With DFT-LDA, we obtain for trigonal TiAs2O6H2 in P-3, #147 a unit cell volume (Z = 1) of 119.8 Å³. Calculations on monoclinic Ag4C4N4TeS3 in Pm, #6 with DFT (PBEsol) yield a unit cell volume of 338.9 Å³, a number of formula units Z of 1 and a volume per atom of 21.18 Å³. With DFT (PBEsol), we obtain for antiperovskite Mn3SnN in Pm-3m a unit cell volume of 55.58 Å³ and a number of formula units Z of 1. With DFT (PBEsol), we obtain for In4Al4AsN7 in P3m1 a unit cell volume of 227.3 Å³ and a number of atoms in the cell of 16. Calculations on rhombohedral Sc3Se2SF3 in R32, #155 with r2SCAN meta-GGA yield a unit cell volume (hexagonal axes) of 412.6 Å³, a number of formula units Z of 3 and a volume per atom of 15.28 Å³. Calculations on monoclinic Y6As5F in C2/m, #12 with r2SCAN meta-GGA yield a unit cell volume of 567.8 Å³ and a number of atoms in the cell of 24. Calculations on triclinic Ge5C2F2 in P-1, #2 with r²SCAN+rVV10 yield a unit cell volume (Z = 8) of 1270 Å³ and a volume per atom of 17.64 Å³. Calculations on orthorhombic YIr2B2 in Fddd, #70 with MACE-MPA-0 (machine-learned potential) (remark: doubtful: it relaxed to a cell whose proportions differ from the given one's by over 8%) yield a unit cell volume (Z = 8) of 592.8 Å³. Calculations on orthorhombic Ba6SrAgSn8O24 in Amm2, #38 with r²SCANh yield a unit cell volume of 1111 Å³ and a number of atoms in the cell of 80. Calculations on cubic TaVW2 in Fm-3m, #225 with DFT (PBEsol) yield a unit cell volume of 246.0 Å³ and a number of formula units Z of 4. With DFT (PBE), we obtain for K2FeGaAs2 in Cmce a unit cell volume (48 atoms) of 1458 Å³. Calculations on orthorhombic CdMnVO4 in Cmcm, #63 with PBE+U yield a unit cell volume of 384.2 Å³, a number of atoms in the cell of 28 and a volume per atom of 13.72 Å³.